Computed values

Formula; Space group; Method; Result
monoclinic Nb₂O₆Sc; P2₁/c; r²SCAN; V/N 12 Å³/atom
monoclinic AgO₄Te; P2₁/c; r²SCAN; "band gap pressure coefficient 5.7 meV/GPa; calculated volumetric deformation potential of the energy gap -0.62 eV; calculated V(∂Eg^dir/∂V) -0.56 eV; d ln μ/d ln V of the magnetic moment μ -0.41; bulk modulus −V(∂P/∂V) 110 GPa"